r²SCAN run on Sc4Pd3Pt2 (C2/m) finished: unscreened Drude plasma energy = 3.81 eV, lowest principal unscreened plasma frequency = 3.44 eV, lowest bulk plasmon energy = 11.47 eV, plasmonic quality factor −ε1/ε2 at 633 nm = 0.18, solar absorptance of an opaque sample = 44 %, T_lum (film thickness 10 nm) = 37 %
r2SCAN+U run on Ba2FeO4 (I4/mmm, no. 139) finished: unscreened Drude plasma energy = 2.13 eV, lowest principal unscreened plasma frequency = 0.32 eV, lowest bulk plasmon energy = 1.23 eV, onset of interband transitions = 0.37 eV, above-plasmon transparency window width = 0.43 eV, solar absorptance of an opaque sample = 74 %
r²SCAN run on Pt3Si (I4/mcm) finished: unscreened Drude plasma energy = 2.58 eV, lowest principal unscreened plasma frequency = 2.25 eV, lowest bulk plasmon energy = 18.16 eV, solar absorptance of an opaque sample = 43 %, T_lum (film thickness 10 nm) = 18 %, width of the hyperbolic region = 0.00 eV
r²SCAN run on La2CuAg2 (Amm2) finished: unscreened Drude plasma energy = 3.86 eV, lowest principal unscreened plasma frequency = 3.62 eV, lowest bulk plasmon energy = 10.88 eV, plasmonic quality factor −ε1/ε2 at 633 nm = 0.93, solar absorptance of an opaque sample = 35 %, T_lum (film thickness 10 nm) = 43 %
r²SCAN run on CaIn (Cmmm, no. 65) finished: unscreened Drude plasma energy = 5.17 eV, lowest principal unscreened plasma frequency = 3.09 eV, lowest bulk plasmon energy = 10.76 eV, plasmonic quality factor −ε1/ε2 at 633 nm = 0.51, solar absorptance of an opaque sample = 35 %, T_lum (film thickness 10 nm) = 32 %
r2SCAN+rVV10 run on Na2AuSb2 (C2/m) finished: unscreened Drude plasma energy = 3.12 eV, lowest principal unscreened plasma frequency = 2.34 eV, lowest bulk plasmon energy = 12.43 eV, solar absorptance of an opaque sample = 59 %, T_lum (film thickness 10 nm) = 34 %, width of the hyperbolic region = 0.03 eV
r²SCAN run on tetragonal YC2 (I4/mmm) finished: unscreened Drude plasma energy = 6.97 eV, lowest principal unscreened plasma frequency = 6.41 eV, lowest bulk plasmon energy = 3.38 eV, onset of interband transitions = 4.07 eV, above-plasmon transparency window width = 0.69 eV, plasmonic quality factor −ε1/ε2 at 633 nm = 11
r2SCAN+rVV10 run on Ba2Au4GeSb3 (P-4m2, no. 115) finished: unscreened Drude plasma energy = 3.61 eV, lowest principal unscreened plasma frequency = 2.62 eV, lowest bulk plasmon energy = 11.52 eV, solar absorptance of an opaque sample = 45 %, T_lum (film thickness 10 nm) = 28 %, width of the hyperbolic region = 0.00 eV
r²SCAN run on Y3PtIn3Si2 (P-62m, no. 189) finished: unscreened Drude plasma energy = 3.31 eV, lowest principal unscreened plasma frequency = 2.97 eV, lowest bulk plasmon energy = 13.78 eV, solar absorptance of an opaque sample = 49 %, T_lum (film thickness 10 nm) = 20 %, width of the hyperbolic region = 0.00 eV
r²SCAN run on HfCu4Al8 (I4/mmm, no. 139) finished: unscreened Drude plasma energy = 4.23 eV, lowest principal unscreened plasma frequency = 4.12 eV, lowest bulk plasmon energy = 16.54 eV, plasmonic quality factor −ε1/ε2 at 633 nm = 0.24, solar absorptance of an opaque sample = 32 %, T_lum (film thickness 10 nm) = 15 %
r²SCAN run on PtCu2Zn (Pmmn, no. 59) finished: unscreened Drude plasma energy = 6.46 eV, lowest principal unscreened plasma frequency = 6.22 eV, lowest bulk plasmon energy = 13.20 eV, plasmonic quality factor −ε1/ε2 at 633 nm = 0.50, solar absorptance of an opaque sample = 29 %, T_lum (film thickness 10 nm) = 28 %
r²SCAN run on Ta2Cu3Ge (P63/mmc) finished: unscreened Drude plasma energy = 3.49 eV, lowest principal unscreened plasma frequency = 2.71 eV, lowest bulk plasmon energy = 18.48 eV, plasmonic quality factor −ε1/ε2 at 633 nm = 0.19, solar absorptance of an opaque sample = 42 %, T_lum (film thickness 10 nm) = 27 %
r²SCAN run on ScMn2Al (P4mm, no. 99) finished: unscreened Drude plasma energy = 3.05 eV, lowest principal unscreened plasma frequency = 0.62 eV, lowest bulk plasmon energy = 14.74 eV, plasmonic quality factor −ε1/ε2 at 633 nm = 0.08, solar absorptance of an opaque sample = 42 %, T_lum (film thickness 10 nm) = 22 %
r²SCAN run on SrCaPtAu (F-43m) finished: unscreened Drude plasma energy = 5.56 eV, lowest bulk plasmon energy = 10.03 eV, solar absorptance of an opaque sample = 43 %, T_lum (film thickness 10 nm) = 27 %, interband ε2 averaged over 800–2500 nm = 2.6
r²SCAN run on Ta2MnFe3 (P6_3/mmc, no. 194) finished: unscreened Drude plasma energy = 2.21 eV, lowest principal unscreened plasma frequency = 1.63 eV, lowest bulk plasmon energy = 20.55 eV, plasmonic quality factor −ε1/ε2 at 633 nm = 0.00, solar absorptance of an opaque sample = 37 %, T_lum (film thickness 10 nm) = 15 %
r²SCAN run on Au5In4 (C2/m, no. 12) finished: unscreened Drude plasma energy = 6.89 eV, lowest principal unscreened plasma frequency = 6.39 eV, lowest bulk plasmon energy = 9.78 eV, plasmonic quality factor −ε1/ε2 at 633 nm = 1.0, solar absorptance of an opaque sample = 22 %, T_lum (film thickness 10 nm) = 21 %